Computed values

compound  symmetry  case  functional  workfunction [eV]
(001) V3W3Mo surface  P-1  12.1 Å film  LDA  4.36
(110) Ti2NbZn surface  Fm-3m  -  r²SCAN+rVV10  4.32
Sr2LaAg6  -  (10-10) slab, about 14 Å thick ({11-20} on the underlying hexagonal axes), with Cd for the outermost Ag  HSE06  3.52
(100) Ca6ZnGa surface  I4/mmm  7.8 Å film  r2SCAN  2.97
Ca5Ga3  I4/mcm  (001) surface, ending in half a plane of Ga over 2 Ca  r2SCAN  3.18
(01-11) LiYCu2P2 surface  P-3m1  outermost layer a half-occupied layer of Li, subsurface Cu  r2SCAN  3.07
(011) Y3Ag2Zn9 surface  Immm  outermost layer a half-occupied layer of Zn, subsurface Zn and YAgZn  r2SCAN  4.04
Pd2ZrSn  Fm-3m  (100) surface, ending in 2 Pd over ZrSn  r2SCAN  4.40
Mo2Tc2C3  P63/mmc  (10-13) surface  r2SCAN  4.43
(131) HoNiCu4 surface  Cmmm  no spin  r2SCAN  4.06
(110) Mn2Fe3 surface  Cmme  -  r2SCAN  3.83
(100) Sc2CuAl surface  P4/mmm  outermost layer 2 Sc, subsurface CuAl  r2SCAN  3.23